DFT results

Formula	Symmetry	System	Method	Remark	Result
monoclinic potassium yttrium uranium sulfide K$_{2}$YUS$_{4}$	P2/m, #10	-	r2SCAN+rVV10	-	saturation magnetisation μ_0M_s 0.17 T; spin polarization ratio at the Fermi level 95 %
orthorhombic ordered Cd$_{0.5}$Mg$_{0.5}$S	Pmn2$_{1}$, #31	under uniaxial strain of -1.2% in the [001] direction	GGA-PBEsol	without LO-TO splitting	maximum zone-center phonon frequency (no LO-TO splitting) 348 cm-1
glassy Si$_{0.78}$Mg$_{0.14}$Y$_{0.08}$O$_{0.97}$N$_{0.57}$	-	-	r²SCAN	a learned potential made the glass	ΔE$_{f}$ -2.211 eV per atom
orthorhombic Nb-Cu-Ag compound Nb$_{10}$CuAg	Cmmm, #65	superlattice, 1/1 stacking	GGA-PBEsol	-	enthalpy of formation 0.08 eV per atom
α-Al$_{2}$O$_{3}$	R$\bar{3}$c, #167	interstitial O paired with Si substituting for Al	HSE06	-	defect magnetic moment μ in the q = +2 state 1 Bohr magnetons; defect magnetic moment μ in the q = +1 state 0 Bohr magnetons; defect magnetic moment μ in the q = -1 state 0 Bohr magnetons; defect magnetic moment μ in the q = -3 state 0 Bohr magnetons
orthorhombic rhodium palladium antimonide RhPd$_{3}$Sb$_{2}$	Ibam, #72	-	r²SCAN	-	principal component of the electric field gradient at the rhodium site 2.53 ×10²¹ V/m²; rhodium electric field gradient (EFG) asymmetry parameter 0.03; principal component of the electric field gradient at the antimony site -13.4 ×10²¹ V/m²; antimony electric field gradient (EFG) asymmetry parameter 0.27; absolute value of eQV_zz/h at the antimony nucleus 176 MHz; position of the highest-frequency peak in the antimony NQR spectrum 52.2 MHz
cubic Sc-Cu-Hg compound ScCu$_{4}$Hg	F$\bar{4}$3m, #216	-	r²SCAN	-	shear modulus μ 60 GPa; Young's modulus 155 GPa
Ag4Al3	I4/mmm	(001) surface, 13.9 Å film	r²SCAN	-	density of states within about 0.2 eV of the Fermi energy 0.450 states/eV per atom
BaNi2P2	I4/mmm	at 4.5 GPa	CHGNet 0.3.0 (machine-learned potential)	-	minimum optical phonon frequency ω$_{min}$ at the Γ point (imaginary modes negative) 88.53 cm-1
C49 HfSi$_{2}$	Cmcm, #63	-	r²SCAN	-	mean Bader effective charge Q$_{B}$ of Hf 1.45 e; mean Bader effective charge Q$_{B}$ of Si -0.73 e
tetragonal ordered Ba$_{0.25}$Ca$_{0.75}$Se	I4/mmm, #139	-	GGA-PBEsol	-	configurational energy (P4/mmm ordering taken as zero) 5.266 meV atom⁻¹; m$_{h}$* (harmonic average over directions) 0.414 m_e
rhombohedral InSb$_{2}$Te$_{4}$	R$\bar{3}$m, #166	free-standing 2D crystal, thickness 1 layer	HSE03	-	calculated bandgap 0.00 eV